- calcium ferrite-type CaAl2O4 (space group Pnma), -1.5% biaxial strain in the (001) plane: rigid-ion Morse (force field) E(ε) − E(0) 5.081 meV atom⁻¹, average of the two in-plane principal stresses (tension taken as positive) -5.923 GPa
- orthorhombic Mo6B3C (space group Amm2), -1.5% biaxial strain in the (001) plane, other dimensions held: SevenNet-0 (machine-learned potential) E(ε) − E(0) 12.03 meV atom⁻¹, average of the two in-plane principal stresses (tension taken as positive) -11.61 GPa
- GeSi2O6 (space group C222), +0.8% biaxial strain in the (001) plane: DFT (PBEsol) E(ε) − E(0) 0.581 meV atom⁻¹, average of the two in-plane principal stresses (tension taken as positive) 0.876 GPa
- monoclinic MnNi10 (space group C2/m), +3.6% uniaxial strain along [010], other dimensions held: SevenNet-0 (machine-learned potential) E(ε) − E(0) 9.979 meV atom⁻¹, uniaxial stress (tension positive) 7.969 GPa
- tetragonal RuIn3 (space group P4_2/mnm), +1% uniaxial strain along [100], other dimensions held: DFT (PBEsol) E(ε) − E(0) 1.091 meV atom⁻¹, uniaxial stress (tension positive) 1.630 GPa
- monoclinic In2Ti2O7 (space group C2/m), -2% biaxial strain in the (001) plane: optB88-vdW E(ε) − E(0) 6.773 meV atom⁻¹, average of the two in-plane principal stresses (tension taken as positive) -3.908 GPa